Calculated properties

O3TiW (space group C2/m), (100) facet, 5.2 Å film by PBEsol+DMFT => electronic heat capacity coefficient γ 4.830 mJ/(mol K²)
V5Te2 (space group I4/mmm) by PBEsol+DMFT => electronic heat capacity coefficient γ 25.109 mJ/(mol K²)